First-principles data

Within HSE06, HfOsBe4 in #216 is found to have a calculated Eg (direct) of 0.51 eV, a calculated band gap with SOC of 0.38 eV and a calculated minimum direct band gap with spin-orbit coupling of 0.47 eV. Within r2SCAN, Co4GeAs3 in #6 is found to have a modulus of rigidity of 96 GPa and a Young modulus of 242 GPa. A calcium interstitial in Ca2Hf7O16 in #148 (under the most favorable growth conditions for the defect) was studied in r²SCAN with HSE06 band edges, where its defect formation energy E^f for a mid-gap Fermi level equals 1.97 eV. Within HSE06 with spin–orbit coupling, MgCdSn2P4 in I-4 is found to have an intrinsic electrical conductivity divided by the relaxation time at 900 K of 0.00012 ×10¹⁸ per Ω m s. Within r2SCAN, the (101) Ti2GeSi3 surface in #20 is found to have a γ_surf of 1.75 J m⁻². BiRuF6 in R-3 was studied in r2SCAN, where its cell parameter a equals 5.306 Å and its c-axis lattice parameter equals 14.88 Å. Within HSE06 with spin-orbit coupling, PbAl9P9Te2S36 in P1 is found to have a HSE06 spin splitting at the conduction band minimum of 290 meV, a linear spin-splitting coefficient at the conduction band minimum (HSE06) of 1.39 eV Å, a Rashba-like share of the spin pattern at the bottom of the conduction band (HSE06 hybrid functional) of 1 %, a HSE06 single-axis weight of the spin polarisation at the bottom of the conduction band of 69 %, an overall uniaxial spin fraction at the conduction band minimum in HSE06 of 69 % and a valley splitting Δv of the valence band edge at the HSE06 level of 0.000 meV. Within r²SCAN+U, La3Ti2O7 in #69 is found to have an elastic constant C44 of 55.4 GPa, an elastic constant C55 of 10.5 GPa and an elastic constant C66 of 54.2 GPa. PbTiO3 in #167 was studied in r2SCAN, where its formation energy relative to the convex hull equals 29 meV/atom, its cohesive energy equals 5.72 eV/atom, its theoretical density equals 8.26 g/cc and its spin-orbit-corrected formation energy per atom equals -2.445 eV/atom. When PbTiO3 (P4mm) is measured, the density is 7.9 g/cm³ (single crystal). When PbTiO3 (tetragonal, P4mm) is measured, the formation enthalpy is -1145.2 kJ/mol (298 K). Within r2SCAN, sodium replacing tantalum (3-fold site) in Ta4AlC3 MAX phase (12.5% Na substitution) is found to have a density of states within about 0.4 eV of the Fermi energy of 0.285 states/eV per atom. Within r²SCAN+rVV10, MoAu3P2 in #8 is found to have a formation energy from the elements of -0.24 eV/atom. Within r²SCAN+rVV10, the (20-1) Y2SnTe4 surface in #12 (outermost layer Te, subsurface Y, from the bulk band edges) is found to have a surface IP of 4.80 eV. Within r²SCAN+rVV10, K2AcBiS4 in #10 is found to have a potassium 3p occupation number per atom of 6.0, a centre of gravity of the occupied K 3p states with respect to the top of the valence band of -12.72 eV, a bismuth 6s occupation number per atom of 2.0, a centre of gravity of the occupied Bi 6s states with respect to the top of the valence band of -9.32 eV, a bismuth 6p occupation number per atom of 2.1 and an actinium 6d occupation number per atom of 1.8. Bi2GeO5 in Cmc21 (+0.75% biaxial strain in the (100) plane) was studied in HSE06, where its calculated E_gap equals 3.71 eV. Experiment gives Bi2GeO5 (orthorhombic, Cmc21) an optical gap of 3.35 eV (powder, nanostructure, from absorption edge near 370 nm, nanosheet microflowers, UV-vis diffuse reflectance). RhCuAgZn in #216 was studied in r2SCAN, where its formation energy from the elements equals -0.11 eV/atom. Within r2SCAN, the (130) SrLaGa3 surface in #63 (outermost layer Ga, subsurface Ga and La) is found to have a WF of 3.48 eV.